First-principles data

[HSEsol] ZrGe2O6 (P-31m), (10-10) surface, 12.7 Å film: E_vac − E_CBM = 3.74 eV
[r2SCAN+rVV10 with HSE06 band edges] ZrSiO4 (100) with a Pt (111) overlayer: Schottky barrier height for electrons = 2.79 eV
[r2SCAN] Ba4InNb3O12 (Im-3m): spectral position of the reflectivity minimum = 740 nm, reflectance at the dip minimum = 3 %
[r2SCAN+U] UPuCl6 (R-3): distance to the convex hull = 72 meV per atom, density = 4.60 g/cm3
[r2SCAN] Bi5Ga2O5F6 (No. 123), wavelength: 555, thickness: 200: polarization contrast in reflectance at 555 nm = 16 points
[PBEsol] YIn (R-3m): DOS within ~0.4 eV of EF = 0.576 states/eV per atom, G_VRH = 24.58 GPa, polycrystalline Young's modulus (Hill) = 65.37 GPa, highest zone-center phonon frequency of the computed cell = 168.5 cm-1, isotropic Poisson ratio (VRH) = 0.330, polycrystalline longitudinal sound velocity = 3.815 km s⁻¹
[PBEsol] YBiO2S (P3m1): n∞ (orientational average) = 2.724, double refraction (ne − no) = 0.001
[r2SCAN+U] La4CoO8 (No. 65): total magnetic moment per atom = 0.08 μ_B/atom
[r2SCAN+rVV10] yellow-phase RbSnI3 (Pnma): distance to the convex hull = 0.0 meV per atom, cohesion energy = 2.76 eV atom⁻¹, density = 4.71 g/cm3, ΔHf (incl. SOC) = -1.011 eV atom⁻¹
[HSE06] Th3Sb3As (No. 161): theoretical band gap = 0.22 eV
[LDA] A15 V3Ga (Pm-3n): volume per atom = 12.8 Å³/atom
[r2SCAN] ZrMoSi (Pnma): theoretical band gap = 0.00 eV
[LDA] TiZrPbSe6 (No. 146): DOS within ~0.2 eV of EF = 0.715 states/eV per atom
[r2SCAN] Cu2Ag3In4 (C2/m): copper 3d density of states at the Fermi energy per eV per copper atom = 0.073, silver 4d density of states at the Fermi energy per eV per silver atom = 0.047, indium 5s density of states at the Fermi energy per eV per indium atom = 0.094, indium 5p density of states at the Fermi energy per eV per indium atom = 0.39
[r2SCAN + spin-orbit coupling] BaRh2Si9 (No. 15), p-type carriers (remark: The undoped crystal's own electrons and holes change the coefficient by 10 μV/K or more up to 10¹⁹ per cm³ at 300 K, up to 10²⁰ at 600 K and up to 10²⁰ at 900 K, and the second set's often at heavier doping and lower temperature too. Those values hang on the gap, and on giving electrons and holes the same relaxation time. HSE06 gives these bands a gap of 0.33 eV): 900 K Seebeck coefficient when doped to 1e+18 carriers per cubic centimeter = 64 μV/K, 900 K Seebeck coefficient when doped to 1e+19 carriers per cubic centimeter = 74 μV/K, 900 K Seebeck coefficient when doped to 1e+20 carriers per cubic centimeter = 153 μV/K, 900 K Seebeck coefficient when doped to 1e+21 carriers per cubic centimeter = 129 μV/K
[PBEsol] LiScCu4 (No. 216): DOS within ~0.2 eV of EF = 0.657 states/eV per atom, G_VRH = 40.81 GPa, polycrystalline Young's modulus (Hill) = 108.7 GPa, C11 = 151.6 GPa, C12 = 85.70 GPa, C44 = 47.06 GPa